Formula, Symmetry, System, Theory, Remark, Result
V₂NiSi, P4/mmm, -, r2SCAN meta-GGA, -, lattice constant a 3.490 Å; lattice constant c 3.948 Å; density 6.517 g/cm³; mean distance to the nearest neighbour 2.468 Å
CoPd₅Ge₃, Amm2, "double counting: fixed, bands: pbesol, kelvin: 600", "PBEsol+DMFT at 600 K with a fixed double counting, paramagnetic", -, "paramagnet's gap by DMFT 0.0 eV; mass enhancement by DMFT 1.55; electronic heat capacity coefficient γ by DMFT, per formula unit 18.2 mJ/(mol K²); paramagnet's largest lasting local moment along one axis by DMFT 0.57 μB; largest instantaneous local moment along one axis by DMFT 1.48 μB"
NbW₃, Fm-3m, -, r2SCAN meta-GGA, -, interband ε2 (3 eV) 21; interband ε2 (5 eV) 22
MgAu2Zn, P4/mmm, -, r2SCAN meta-GGA, -, bulk modulus 110 GPa
Fm-3m Ca(100) on Fm-3m CaSe(100), -, -, r²SCAN+rVV10 with HSE06 band edges, this method failed a lab check: a barrier's change between two metals on one substrate, electron barrier 0.20 eV; hole barrier 2.65 eV
Zn₂SSe, P-4m2, (001) in-plane biaxial strain of +2.4%, r2SCAN meta-GGA, -, mean electronic relative permittivity 5.947; long-wavelength refractive index (mean over directions) 2.439; birefringence (extraordinary less ordinary index) -0.045
VSe₂, Pbca, using the HfSe₂ cell parameters, PBEsol+DMFT, -, largest lasting moment of a d shell in the paramagnet 1.248 μB; largest instantaneous moment of a d shell 2.134 μB; mass enhancement of the quasiparticles 2.547
TaMo₃, Immm, -, DFT-LDA, -, density of states within about 0.2 eV of the Fermi level 0.478 states/eV per atom; mean Fermi velocity 7.510 10⁵ m/s